Simulation summary

Compound & Space group & Case & Functional & Remark & Result \\
\hline
HfMnSi & P-62m & - & r2SCAN meta-GGA & - & optical reflectivity R at 450 nm 43 %; optical reflectivity R at 550 nm 53 %; optical reflectivity R at 633 nm 53 %; optical reflectivity R at 650 nm 54 % \\
YTlSe2 & R-3m & - & GGA-PBEsol & - & static dielectric constant ε0 22 \\
aluminium sulfide (Al2S3) & I41md & - & HSE06 hybrid DFT & - & incompressibility 33 GPa \\
Ca3Si5 & P-62m & - & GGA-PBEsol & - & electronic density of states near the Fermi level (within about 0.2 eV) 0.411 states/eV per atom; polycrystalline shear modulus in the Voigt-Reuss-Hill approximation 40.85 GPa; polycrystalline Young's modulus (Hill) 96.34 GPa; c11 100.4 GPa; c12 8.72 GPa; c13 33.76 GPa \\
CrRhBr6 & C2 & at 300 K & r²SCAN+U+rVV10 & - & median phonon mean free path for heat conduction 36 nm; median group velocity of heat-carrying phonons 1.8 km s⁻¹; median relaxation time τ of the heat carriers 18 ps \\
MgTiF6 & R-3 & electrons & HSE06 + SOC & The electrons are so heavy that they may hop rather than move in bands, which the calculation assumes & maximum S²σ/τ at 300 K 7.7 ×10¹⁰ W/(m K² s); maximum S²σ/τ at 600 K 5.4 ×10¹⁰ W/(m K² s); maximum S²σ/τ at 900 K 3.9 ×10¹⁰ W/(m K² s) \\
Ti3Zn2N(310) slab & P4132 & - & r2SCAN meta-GGA & - & vacuum work function 4.0 eV \\
ZnSnP2(100) (I-42d) with a ZnSe(100) (F-43m) overlayer, lattice match 2 & - & - & HSE06 hybrid DFT & not checked against measurements & VBO (ZnSe relative to ZnSnP2) -0.21 eV; CBO (ZnSe relative to ZnSnP2) 0.41 eV \\
Pnma Sb2Se3(100) on R-3m Ba3As2O8(01-12) & - & - & r²SCAN+rVV10 & - & interfacial work of separation 0.38 J/m²; smallest cross-interface atomic separation 2.30 Å; interfacial dipole shift 1.06 eV \\
strontium hexafluorozirconate (SrZrF6) & Cmme & Zr_Sr center, in the growth that favours it most & r²SCAN with HSE06 band edges & further charges may be stable & formation energy E_f of the defect with charge +2 for a Fermi level at the top of the valence band -11.45 eV; formation energy E_f of the defect with charge +1 for a Fermi level at the top of the valence band -5.23 eV; formation energy E_f of the defect with charge 0 for a Fermi level at the top of the valence band 1.81 eV \\
W(110) on top of X2 oxyorthosilicate-structured Y2SiO5(001) & - & - & r²SCAN+rVV10 & this method failed a lab check: a work of adhesion's change between two substrates & interfacial work of separation 1.46 J/m²; Wad (capped at 2γ_metal) 1.46 J/m²; contact angle (CA) 129 deg \\
Y5CuAl4 & P4/mmm & - & r2SCAN meta-GGA & - & Im ε_inter at ħω = 3 eV 15; Im ε_inter at ħω = 5 eV 5.1 \\
ZnSnSb2 & P-4m2 & 121Sb Mössbauer spectrum & r²SCAN+rVV10 & - & isomeric shift of Sb referred to InSb 0.06 mm/s; nuclear quadrupole coupling constant of antimony 11.92 mm/s; Vzz(Sb) -27.2 ×10²¹ V/m²; EFG asymmetry parameter η at the Sb site 0.56 \\
NbCuGe2 & P4/nmm & - & r2SCAN meta-GGA & - & average partial charge on niobium by Bader partitioning 1.06 e; average partial charge on copper by Bader partitioning -0.10 e; average partial charge on germanium by Bader partitioning -0.48 e \\
tungsten sulfoselenide (WSeS) & P-3m1 & - & r²SCAN+rVV10 and r²SCAN & - & electron polaron coupling constant α 0.012; binding energy of the electron polaron 0.34 meV; effective mass of the electron polaron 0.54 m0; hole–LO-phonon Fröhlich coupling αh 0.014; hole polaron stabilization energy 0.42 meV; hole-polaron mass m_pol 0.78 m0 \\
MgNiPuO6 & C2/c & - & r²SCAN+U & - & modulus of the nickel nuclear quadrupole coupling e²Qq/h 18.6 MHz; frequency of the uppermost Ni NQR line 9.31 MHz \\